Q: What does r2SCAN give for Cu3NbS2Te2 (space group #35)?
A: The cell volume V (16 atoms) is 375.8 Å³ and the volume per atom is 23.49 Å³.

Q: What does PET-OMAD-S (machine-learned potential) give for ordered In0.6Ga0.4Sb0.2As0.8 (space group #8)?
A: The cell volume V is 540.3 Å³ and the number of atoms in the cell is 20.

Task: estimate the revPBE result for ordered Sc0.25Ga0.25Al0.5N (space group #111).
Answer: cell volume V 96.24 Å³, number of atoms in the cell 8 and volume per atom 12.03 Å³

Task: estimate the PBEsol result for NaInO2 (space group R-3m).
Answer: cell volume V (hexagonal axes) 149.5 Å³, number of formula units Z 3 and volume per atom 12.45 Å³

Task: estimate the r2SCAN result for Ni6In2C (space group Fm-3m).
Answer: cell volume V 425.1 Å³, number of atoms in the cell 36 and volume per atom 11.81 Å³

Task: estimate the r2SCAN result for ordered CaAgSb0.5As0.5 (space group #156).
Answer: cell volume V (6 atoms) 141.1 Å³

Task: estimate the HSE06 result for MgS4SiTl2 (space group #121).
Answer: cell volume V (Z = 2) 392.0 Å³

Q: What does r2SCAN+rVV10 give for Sc4GeAs2Te4 (space group P2/m)?
A: The cell volume V (11 atoms) is 283.9 Å³ and the volume per atom is 25.81 Å³.

Task: estimate the PBE+D3(BJ) result for bcc K.
Answer: cell volume V 137.6 Å³ and number of atoms in the cell 2

Task: estimate the GFN1-xTB (tight binding) result for OTi (space group #194).
Answer: cell volume V 42.13 Å³, number of atoms in the cell 4 and volume per atom 10.53 Å³

Task: estimate the r2SCAN result for RbNa8Ga3P6 (space group Pnma).
Answer: cell volume V (72 atoms) 1695 Å³

Task: estimate the r2SCAN result for BiHf7 (space group #139).
Answer: cell volume V 361.6 Å³, number of formula units Z 2 and volume per atom 22.60 Å³

Q: What does PBEsol give for P2Zn3 (space group #224)?
A: The cell volume V (10 atoms) is 182.9 Å³.

Q: What does r2SCAN give for BiS3Sc (space group #11)?
A: The cell volume V is 248.5 Å³ and the number of atoms in the cell is 10.

Task: estimate the rev-vdW-DF2 result for Bi2STe2 (space group #12).
Answer: cell volume V 316.7 Å³ and number of formula units Z 2

Task: estimate the r2SCAN result for Ba3Ga2Ge4 (space group #12).
Answer: cell volume V 487.3 Å³ and number of formula units Z 2

Task: estimate the HSE06+D3 result for Br4MgPb (space group #10).
Answer: cell volume V 192.3 Å³ and number of atoms in the cell 6

Q: What does r2SCAN give for ClFNa (space group #139)?
A: The cell volume V (Z = 4) is 203.4 Å³.

Task: estimate the PBE result for Al2BGaSb4 (space group #156).
Answer: cell volume V (8 atoms) 217.3 Å³

Task: estimate the r2SCAN result for Ta2Zn4N (space group P3).
Answer: cell volume V 878.8 Å³, number of formula units Z 9 and volume per atom 13.95 Å³

Q: What does r2SCAN give for F6ReSn (space group #225)?
A: The cell volume V (32 atoms) is 653.8 Å³ and the volume per atom is 20.43 Å³.

Task: estimate the r2SCAN result for K2Zn3ScF12 (space group R-3m).
Answer: cell volume V (hexagonal axes, Z = 3) 833.8 Å³

Q: What does MACE-MPA-0 (machine-learned potential) give for NaCl-type SeSn?
A: The cell volume V is 221.0 Å³, the number of atoms in the cell is 8 and the volume per atom is 27.62 Å³.

Q: What does PBEsol give for Cs3OsS4 (space group #139)?
A: The cell volume V (16 atoms) is 503.4 Å³.

Q: What does r2SCAN+D3(BJ)+SOC give for In3NP2 (space group P3m1)?
A: The cell volume V is 262.1 Å³, the number of formula units Z is 2 and the volume per atom is 21.84 Å³.

Task: estimate the r2SCAN result for Mg6GaGe2 (space group Immm).
Answer: cell volume V (Z = 2) 390.8 Å³ and volume per atom 21.71 Å³

Task: estimate the SevenNet-l3i5 (machine-learned potential) result for CoSi (space group #194).
Answer: cell volume V 50.56 Å³, number of atoms in the cell 4 and volume per atom 12.64 Å³

Q: What does PBEsol give for Mo2NbTi (space group #10)?
A: The cell volume V (Z = 1) is 63.42 Å³.

Q: What does vdW-DF-cx give for L10 HgPt?
A: The cell volume V is 34.60 Å³, the number of atoms in the cell is 2 and the volume per atom is 17.30 Å³.

Task: estimate the BEEF-vdW result for Mg3ZnSe4 (space group R-3m).
Answer: cell volume V (hexagonal axes) 500.0 Å³, number of formula units Z 3 and volume per atom 20.83 Å³

Q: What does LDA give for CsScS2O8 (space group P-3m1)?
A: The cell volume V (12 atoms) is 191.4 Å³ and the volume per atom is 15.95 Å³.

Q: What does r2SCAN+rVV10 give for Ac4ClO8SbSi2 (space group #11)?
A: The cell volume V is 566.7 Å³ and the number of formula units Z is 2.